We ran r²SCAN on AlRu2Ce2 (Cmce) and found that its electrons per atom (filled shells, Al 3p) is 1.9 and its band centre from the Fermi level (filled shells, Al 3p) is -2.61 eV.